When NaH$_{3}$S$_{2}$ [C2/m] is calculated with the Bethe-Salpeter equation (on r2SCAN's bands), the total oscillator strength of the first bright excitonic transition is 0.21 per nm³, the energy of the lowest singlet exciton relative to the lowest triplet is 504.1 meV, the BSE binding energy of the lowest singlet exciton is 1.299 eV and the energy of the first bright exciton relative to the lowest singlet exciton is 24 meV.

We ran the Bethe-Salpeter equation (on r2SCAN's bands) on VCs$_{2}$OF$_{5}$ [Imm2] and found that its total oscillator strength of the first bright excitonic transition is 0.17 per nm³, its energy of the lowest singlet exciton relative to the lowest triplet is 268.3 meV, its BSE binding energy of the lowest singlet exciton is 4.156 eV and its energy of the first bright exciton relative to the lowest singlet exciton is 1737 meV.

We ran the Bethe-Salpeter equation (on r2SCAN's bands) on RbTlPb2F6 [Amm2] and found that its total oscillator strength of the first bright excitonic transition is 1.92 per nm³, its energy of the lowest singlet exciton relative to the lowest triplet is 452.9 meV and its BSE binding energy of the lowest singlet exciton is 0.837 eV.

We ran the Bethe-Salpeter equation (on r2SCAN's bands) on trigonal Ce(HPO3)2 [P-3m1] and found that its total oscillator strength of the first bright excitonic transition is 0.13 per nm³, its energy of the lowest singlet exciton relative to the lowest triplet is 0.700 meV, its lowest bright exciton oscillator strength for optimally polarised light is 0.2 per nm³, its BSE binding energy of the lowest singlet exciton is 1.291 eV and its energy of the first bright exciton relative to the lowest singlet exciton is 164 meV.

We ran the Bethe-Salpeter equation (on r2SCAN's bands) on LuBr$_{3}$ [P6$_{3}$/mmc] and found that its total oscillator strength of the first bright excitonic transition is 1.57 per nm³, its energy of the lowest singlet exciton relative to the lowest triplet is 32.8 meV, its lowest bright exciton oscillator strength for optimally polarised light is 4.7 per nm³, its BSE binding energy of the lowest singlet exciton is 0.779 eV and its energy of the first bright exciton relative to the lowest singlet exciton is 332 meV.

We ran the Bethe-Salpeter equation (on r2SCAN's bands) on SO$_{2}$ [Aea2] and found that its total oscillator strength of the first bright excitonic transition is 0.15 per nm³, its energy of the lowest singlet exciton relative to the lowest triplet is 1135.4 meV, its BSE binding energy of the lowest singlet exciton is 3.603 eV and its energy of the first bright exciton relative to the lowest singlet exciton is 0.000 meV.

When ordered KBr$_{0.5}$Cl$_{0.5}$ [R$\bar{3}$m] is calculated with the Bethe-Salpeter equation (on r2SCAN's bands), the total oscillator strength of the first bright excitonic transition is 3.80 per nm³, the energy of the lowest singlet exciton relative to the lowest triplet is 156.6 meV, the lowest bright exciton oscillator strength for optimally polarised light is 5.7 per nm³, the BSE binding energy of the lowest singlet exciton is 1.028 eV, the energy of the first bright exciton relative to the lowest singlet exciton is 0.000 meV and the splitting between the lowest singlet and the first non-dark singlet is 0.000 meV.